Computed values

(210) β-Ti<sub>3</sub>Au surface by r2SCAN meta-GGA => surface energy 2.12 J/m²
Pt2Pd3Ni3 [Pmmm] by EAM (force field) => lowest optical phonon at the zone centre (negative if imaginary) 85.45 cm⁻¹
CaYGe2 [Cmcm] by r2SCAN meta-GGA => density 4.42 g/cm³, energy above competing phases 116 meV/atom, cohesive energy 4.24 eV/atom, states at Fermi level 0.50 per eV per atom
Na<sub>2</sub>MgSi<sub>5</sub>O<sub>12</sub> clinopyroxene, Al dopant on a Si site (AlSi), site 2f at 0.5 0.85 0.25 by r2SCAN with HSE06 band edges (remark: further charges may be stable) => zero phonon line (electron capture at charge 0) 5.44 eV, relaxation energy (electron capture at charge 0) 1.85 eV, mean phonon energy (electron capture at charge 0) 79 meV, lower bound on the Huang Rhys factor (electron capture at charge 0) 23.4, classical barrier to nonradiative capture (electron capture at charge 0) 1.74 eV, emission peak if radiative (electron capture at charge 0) 3.59 eV